| formula | space group | system | method | remark | result | lab value |
|---|---|---|---|---|---|---|
| orthorhombic SbO(AsO4) | P212121 | As self-interstitial | r²SCAN with HSE06 band edges | further charges may be stable | transition level above valence band (+3/+1) 2.03 eV; transition level below conduction band (+3/+1) 1.94 eV | - |
| monoclinic MgSbS2Br | C2/m | - | r²SCAN+rVV10 | - | nearest neighbours (Sb–S) 2.48 Å; nearest neighbours (Mg–S) 2.53 Å; nearest neighbours (Mg–Br) 2.64 Å | - |
| Ba3TiS5 | I4/mcm | S vacancy, site 4c at 0 0 0 | r²SCAN+rVV10 with HSE06 band edges | further charges may be stable | transition level above valence band (+2/+1) 1.92 eV; transition level below conduction band (+2/+1) 0.29 eV; transition level above valence band (+1/0) 2.17 eV; transition level below conduction band (+1/0) 0.04 eV | - |
| non-crystalline Se0.73Ge0.16Te0.11 | - | - | r²SCAN with HSE06's shift | a learned potential made the glass | refractive index at 1550 nm 2.678 | - |
| PbFeO4 | P2/c | - | r²SCAN+U | - | bulk modulus 150 GPa | - |
| Ag2PbP2O7 | P-1 | - | DFT-r2SCAN | - | bulk over shear modulus 3.15; longitudinal sound speed 2.95 km/s; transverse sound speed 1.39 km/s; mean sound speed 1.57 km/s; Debye temperature 194 K; minimum lattice thermal conductivity 0.55 W/(m K) | - |
| monoclinic LiNb13O33 | C2/m | - | DFT-HSE06 | - | calculated band gap 3.18 eV | - |
| rhombohedral CdZn3Se2Te2 | R3m | - | r²SCAN+rVV10 | - | hole mass (harmonic mean over directions) 0.250 m_e | - |
| SrCaSb | I4/mmm | - | DFT-r2SCAN | - | mean static permittivity 19.2; mean polar phonon 18 meV; mean phonon 14 meV | - |
| GeSi2O6 | C2/c | - | DFT-r2SCAN | - | density 2.97 g/cm³; energy above competing phases 42 meV/atom; cohesive energy 5.94 eV/atom | - |
| GaV2O6 | P42nm | - | r²SCAN+U | - | net moment 0.00 μB per atom | - |
| monoclinic Na2PuSnSe4 | P2/m | - | r²SCAN+rVV10 | - | volume 25.7 Å³ per atom | - |
| Ga1.75Al0.25Se3 | Cc | random alloy | DFT-r2SCAN | - | mixing energy 0.6 meV/atom; interaction parameter 0.015 eV per shared site; density 4.82 g/cm³; volume above Vegard's law -0.2 % | - |
| monoclinic CaMg3Au | P21/m | - | DFT-r2SCAN | - | reflectance (450 nm) 71 %; reflectance (550 nm) 73 %; reflectance (633 nm) 74 %; reflectance (650 nm) 74 % | - |
| monoclinic SrTe2F10 | C2/c | - | r²SCAN+rVV10 | - | elastic constant (C11) 58.1 GPa; elastic constant (C12) 29.7 GPa; elastic constant (C13) 21.4 GPa; elastic constant (C22) 78.2 GPa; elastic constant (C23) 29.5 GPa; elastic constant (C33) 55.4 GPa | - |
| ZrGa | Cmcm | - | DFT-r2SCAN | - | energy of formation -0.73 eV per atom | - |
| monoclinic Sr5CaO6 | C2/m | - | DFT-r2SCAN | - | mean phonon frequency (Sr) 148 cm-1; mean phonon frequency (Ca) 205 cm-1; mean phonon frequency (O) 306 cm-1 | - |
| NdBi2O4I | P4/mmm | Nd on Bi's site, in the growth that favours it most | r²SCAN with HSE06 band edges | Its formation energy is below zero at every Fermi level, so either the crystal takes up this defect in bulk, or a competing phase that would limit it isn't listed | formation energy with Fermi level in mid gap -0.14 eV | - |
| triclinic HfGeBr4Cl2 | P1 | - | DFT-r2SCAN | - | shear modulus 4 GPa; Young's modulus 11 GPa | - |
| rhombohedral V3IrGeSi3 | R3 | - | DFT-r2SCAN | - | lowest optical phonon at the zone centre (negative if imaginary) 125.0 cm⁻¹ | - |
| orthorhombic (NH4)2CrF5 | Pnma | - | r²SCAN+U+rVV10 | - | energy above hull 0.0 meV/atom; density 2.41 g/cm³ | - |
| monoclinic Ca3V2O7 | Cm | - | r²SCAN+U | - | electron density of states mass 4.3 m_e; effective density of conduction states at 300 K 2.2e+20 per cm³; distance to the next conduction band of its spin 0.01 eV; hole mass 6.9 m_e; hole density of states mass 8.0 m_e; effective density of valence states at 300 K 5.7e+20 per cm³ | - |
| tetragonal YPtCuGe2 | I-4m2 | - | DFT-r2SCAN | - | wavelength (dip in reflectance) 720 nm; reflectance (dip in reflectance) 47 % | - |
| tetragonal Ti3Si | P42/n | 600 K | DFT-r2SCAN | - | median free path (heat carriers) 32 nm; median speed (heat carriers) 3.6 km/s; median lifetime (heat carriers) 8.3 ps | - |
| cubic HfAgCuIn | F-43m | - | PET-MAD-S 1.6 (machine-learned potential) | - | volume 17.5 Å³ per atom | - |
| ScAl3(100) deposited on RuAl(110) | - | - | r²SCAN+rVV10 | - | work of separation 4.14 J/m²; shortest distance across 2.52 Å; contact potential -0.356 eV | - |
| orthorhombic CdSb | Pbca | - | rev-vdW-DF2 | - | lattice constant a 6.553 Å; lattice constant b 8.339 Å; lattice constant c 8.622 Å | a = 6.47 Å (300 K, on the paper's own axes) |
| rhombohedral NaTl2BiI6 | R3 | Pb dopant on a Tl site (site 1 of 2), doped with 25% lead | rSCAN | - | net spin moment of the cell 1 μB; largest spin moment on one atom 0.245 μB | - |
| triclinic Sb5(PO4)6 | P1 | - | r²SCAN shifted to the HSE06 gap | - | refractive index at long wavelengths 1.77; electronic permittivity 3.15; refractive index at 589 nm 1.82; birefringence at long wavelengths 0.047; birefringence at 589 nm 0.066; onset of direct absorption at 1 per μm 2.43 eV | - |
| rhombohedral KNi2Se3 | R-3m | - | DFT-r2SCAN | - | energy of formation -0.64 eV per atom | - |
| SrZn2P2(10-11) deposited on GaAs(100), fit 3 | - | - | r²SCAN+rVV10 | - | work of separation 0.799 J/m²; shortest distance across 2.39 Å; interface dipole -1.05 eV | - |
| Ti2N(110) deposited on Nb2AlC(10-10) | - | - | r²SCAN+rVV10 | - | work of separation 3.60 J/m²; shortest distance across 2.12 Å; contact potential -0.79 eV | - |